Computed values

crystalline MoAlC2 on amorphous HfSiO4 with 4.5 O/nm² between them was studied in DFT-r2SCAN (remark: a learned potential made the glass; this method failed its lab check), where its effective work function equals 4.292 eV.
Within DFT-r2SCAN, Hf4Bi2SbP [P-3m1] is found to have a number of electrons in occupied 5d states per Hf atom of 3.2, a normalized first moment of the occupied Hf 5d projected density of states about E_F of -2.84 eV, a number of electrons in occupied 6s states per Bi atom of 1.6, a normalized first moment of the occupied Bi 6s projected density of states about E_F of -11.53 eV, a number of electrons in occupied 6p states per Bi atom of 3.6 and a normalized first moment of the occupied Bi 6p projected density of states about E_F of -3.14 eV.
Within DFT-r2SCAN, NbPtCu4 [F-43m] is found to have a CIE L* of 79, an a* of -4, a yellowness (b*) of 3 and a metric chroma C*_ab of 5.
PtSCl2 [P-1] (under biaxial strain of -1.2% in the (100) plane) was studied in vdW-DF-C09 (remark: doubtful: it relaxed to a cell whose proportions differ from the given one's by over 8%), where its strain energy equals 0.955 meV per atom and its mean in-plane stress σ_∥ (positive = tensile) equals -0.619 GPa.